First-principles data

crystal; symmetry; functional; VB1–VB2 splitting [eV]
TiP2H8Br6; #164; r2SCAN+rVV10; 0.00
KRaSiO3(OH); #4; DFT-r2SCAN; 0.00
MgCl2·2H2O; #12; r2SCAN+rVV10; 0.14
Cs3NdBi2Te6; #12; r2SCAN+rVV10; 0.00
LiBO2 (lithium metaborate); #122; DFT-r2SCAN; 0.19
NaSc(HPO4)2; Cc; DFT-r2SCAN; 0.00
Nd3BiO4Cl4; #25; DFT-r2SCAN; 0.28
La2SbO5F; #14; DFT-r2SCAN; 0.00
LiCdScBr6; #163; r2SCAN+rVV10; 0.02
RbHgI; P4/nmm; r2SCAN+rVV10; 0.48
RbLi2VS4; #40; r2SCAN+rVV10; 0.50
Ta4S9Br8; #107; r2SCAN+rVV10; 0.61
Ra3Si6O9N4; #143; DFT-r2SCAN; 0.15
RbSrPO4; Pnma; DFT-r2SCAN; 0.00
KZnSb; #187; r2SCAN+rVV10; 0.00
C14H14ClNO6; P-1; r2SCAN+rVV10; 0.14